Hf5TaFe4 (P4/mmm); PBEsol+DMFT; coefficient of the T-linear term in the electronic heat capacity 15.07 mJ/(mol K²)
CdGaAsS (R3m, #160); DFT (r2SCAN); C$_{V}$ at 50 K 30.8 J/(mol K); C$_{V}$ at 100 K 59.6 J/(mol K); C$_{V}$ at 200 K 85.2 J/(mol K); C$_{V}$ at 298 K 92.4 J/(mol K); C$_{V}$ at 600 K 98.0 J/(mol K); C$_{V}$ at 1000 K 99.2 J/(mol K)
Fe$_{6}$Co (C2/m, #12); DFT (r2SCAN); hull distance 1 meV/atom; cohesive energy E$_{c}$ 4.75 eV/atom; DOS at the Fermi level 0.55 per eV per atom; unenhanced Sommerfeld coefficient γ 9.03 mJ/(mol K²); mass density 8.07 g cm⁻³
UTi$_{3}$S$_{8}$ (C2/m, #12); r2SCAN+rVV10; hull distance 73 meV/atom; cohesive energy E$_{c}$ 5.29 eV/atom; DOS at the Fermi level 0.39 per eV per atom; unenhanced Sommerfeld coefficient γ 10.9 mJ/(mol K²); mass density 4.08 g cm⁻³; spin-orbit-corrected formation energy per atom -1.535 eV/atom